First-principles data

SrGeTeO6 (P312, trigonal), electrons in the conduction band
functional: HSE06+SOC
Seebeck coefficient (1e+18 cm⁻³ doping, 900 K): -542 μV K⁻¹
Seebeck coefficient (1e+19 cm⁻³ doping, 900 K): -345 μV K⁻¹
Seebeck coefficient (1e+20 cm⁻³ doping, 900 K): -163 μV K⁻¹

Ca2Cu2Ga(100) surface (C2/c, monoclinic), 13.7 Å film
functional: vdW-DF2
work function φ: 2.94 eV

InTeS (P21/c, monoclinic)
functional: G0W0 with the Wannier-Mott model (from r2SCAN)
remark: estimated for the indirect exciton, with the direct one at 1.18 eV, and with the binding by the Wannier-Mott model
theoretical optical band gap (G0W0-BSE): 0.67 eV

La2GaAl3 (Fmmm)
functional: r2SCAN meta-GGA
Re(ε) at 633 nm: 4.7
imaginary part of the dielectric function at 633 nm: 16